Calculated properties

Q: What does HSE06 give for KSrBP2O8 (#9)?
A: The calculated VBM–CBM gap is 7.2 eV.

Q: What does r2SCAN give for Mg4ZrPd5 (P4/mmm)?
A: The heat of formation is -0.7 eV/atom.

Q: What does r2SCAN give for HfMnAl (#63)?
A: The shear elastic modulus is 90 GPa and the modulus of elasticity is 214 GPa.

Task: estimate the r2SCAN result for Y3PtSi3 (Imm2).
Answer: 4d-projected local density of states at the Fermi level per eV per yttrium atom 0.92, 5d-projected local density of states at the Fermi level per eV per platinum atom 0.26 and 3p-projected local density of states at the Fermi level per eV per silicon atom 0.26

Task: estimate the HSE06 result for chalcopyrite AgGaTe2(110)/tetragonal InGaSb2(112) [zincblende (110)], fit 2 (remark: not checked against measurements).
Answer: VBM of the film relative to the substrate -0.55 eV and CBM of the film relative to the substrate 0.40 eV

Task: estimate the r²SCAN+rVV10 result for Hf2BCl2 (#166).
Answer: intraband plasma frequency 4.01 eV, square root of the mean-square Fermi velocity 7.45 ×10⁵ m/s, ρ0λ product 22.8 ×10⁻¹⁶ Ω m², lowest Drude plasma frequency 0.42 eV, ωp,max 4.90 eV and ρ × λ (best axis) 15.3 ×10⁻¹⁶ Ω m²

Task: estimate the rVV10 result for a neutral S vacancy (site 2 of 5) in Ta2W3S5Se5 (Cm) (30-atom cell).
Answer: electronic DOS in a window of about ±0.4 eV centered on the Fermi energy 0.359 states/eV per atom

Task: estimate the LDA result for MoTi3C4 (#139).
Answer: volume 10 Å³ per atom

Q: What does r2SCAN give for GdRuB2 (#62)?
A: The DOS at the Fermi level is 0.57 per eV per atom.

Q: What does r²SCAN+U+rVV10 give for CoInTeO5 (#7) (remark: the magnetic order is undecided)?
A: The magnetization M is 0.0 Bohr magnetons per atom.

Task: estimate the r2SCAN result for Pt4Zn7Ga (#2).
Answer: average QTAIM charge of Pt -0.92 e, average QTAIM charge of Zn 0.46 e and average QTAIM charge of Ga 0.47 e

Q: What does HSE06 give for a Se_O center (next to 2 Ti) in Ruddlesden-Popper strontium orthotitanate (#139) (1 in 20)?
A: The c-axis length is 12.53 Å, the average of the 2 shortest interatomic distances from the doping site is 2.408 Å and the volume change per atom is 6.577 %.

Task: estimate the r2SCAN result for Ca2Ag5Al5 (Pmmm).
Answer: DOS at the Fermi level 0.33 per eV per atom

Task: estimate the r2SCAN result for Ca2FeN2 (#12).
Answer: Λ at κ_cum/κL = 0.5 (r2SCAN phonon BTE, 300 K) 39.3 nm and proportion of heat-carrying phonon scattering due to four-phonon interactions in an r2SCAN BTE calculation at room temperature 4.9 %

Task: estimate the r²SCAN+rVV10 result for CaSn3I8 (R-3m).
Answer: energy above hull (E_hull) 1 meV per atom, energy of cohesion 2.87 eV/atom, mass per unit volume 4.81 g cm⁻³ and formation energy with SOC -0.834 eV/atom

Q: What does r²SCAN+rVV10 give for hexagonal SrPd5(0001)/hexagonal Na3Sb(0001)?
A: The smallest cross-interface atomic separation is 2.80 Å and the interface dipole barrier is 3.22 eV.

Task: estimate the MS1 result for TaZr3C2N2 (#187).
Answer: calculated VBM–CBM gap 0.0 eV

Task: estimate the r²SCAN+rVV10 result for V2P4S13 (P-1).
Answer: ⟨V_Bader⟩(V) 10.0 Å^3, ⟨V_Bader⟩(P) 10.1 Å^3 and ⟨V_Bader⟩(S) 28.8 Å^3

Q: What does r²SCAN with the coupling to phonons give for cubic dititanium carbide?
A: The linear specific heat coefficient at the r2SCAN level is 3.22 mJ/(mol K²).

Q: What does PBEsol give for CaMgP (I4/mmm) (remark: without LO-TO splitting)?
A: The highest optical phonon frequency at Γ is 308 cm^-1.

Task: estimate the r²SCAN+U result for Cr2MoSiO6 (#1).
Answer: largest phonon frequency in the Brillouin zone 788 cm^-1, maximum ωLO(Γ) 788 cm^-1, phonon band centre 422 cm^-1, Debye temperature θD from the average phonon frequency 809 K, widest gap in the phonon density of states 0 cm^-1 and E_ZPE 78.5 meV per atom

Q: What does r²SCAN+rVV10 give for Sr4Zn3Sb8 (#121)?
A: The intraband plasma frequency is 4.21 eV, the square root of the mean-square Fermi velocity is 6.21 ×10⁵ m/s, the ρ0λ product is 22.3 ×10⁻¹⁶ Ω m², the lowest Drude plasma frequency is 0.90 eV, the ωp,max is 5.12 eV and the ρ × λ (best axis) is 15.5 ×10⁻¹⁶ Ω m².

Task: estimate the r²SCAN+rVV10 result for CsCdCmSe3 (#63).
Answer: net magnetisation 0.00 μB per formula unit

Q: What does r2SCAN give for SrMg4Si2 (#136)?
A: The average interband contribution to Im(ε) in the 800–2500 nm range is 22.

Q: What does r2SCAN give for Y4C5 (#55)?
A: The DOS at the Fermi level is 0.35 per eV per atom.

Q: What does r2SCAN give for Mg3CdS4 (#215)?
A: The lattice thermal conductivity along the a axis at room temperature from the Boltzmann transport equation with r2SCAN is 12.69 W m-1 K-1, the b-axis lattice thermal conductivity at room temperature from the Boltzmann transport equation with r2SCAN is 12.69 W m-1 K-1, the κL,c(300 K) from DFT (r2SCAN) + phonon BTE is 12.69 W m-1 K-1, the Λ at κ_cum/κL = 0.5 (r2SCAN phonon BTE, 300 K) is 87.6 nm, the κL (avg., isotopically pure, 300 K, r2SCAN-BTE) is 13.12 W m-1 K-1 and the proportion of heat-carrying phonon scattering due to four-phonon interactions in an r2SCAN BTE calculation at room temperature is 11.7 %.

Q: What does MACE-MPA-0 (machine-learned potential) give for Cs2KIrO6 (Fm-3m)?
A: The lowest q = 0 optical phonon frequency ν_opt (minus sign if imaginary) is 26.35 cm^-1.

Task: estimate the r²SCAN+rVV10 result for Sn3GeS6 (#11).
Answer: energy above hull (E_hull) 86 meV per atom, energy of cohesion 3.69 eV/atom, mass per unit volume 4.35 g cm⁻³ and formation energy with SOC -0.396 eV/atom

Q: What does r²SCAN+rVV10 give for amorphous ZnGaOx (Zn:Ga = 76:24) (remark: a learned potential made the glass)?
A: The dens. is 5.37 g cm⁻³.

Q: What does r2SCAN give for β-magnesium silver antimonide?
A: The lowest q = 0 optical phonon frequency ν_opt (minus sign if imaginary) is 40.30 cm^-1.

Task: estimate the PBEsol result for La2SnSe (#166).
Answer: elastic modulus C13 49.36 GPa, elastic modulus C33 79.56 GPa, elastic modulus C44 51.23 GPa, isotropically averaged Drude plasma energy 1.939 eV, Drude ħω_p (ab-plane component) 2.136 eV and c-axis unscreened plasma energy 1.469 eV

Task: estimate the r2SCAN result for B2AsSb (#115) (+3% shear strain between [100] and [001]).
Answer: calculated VBM–CBM gap 0.9 eV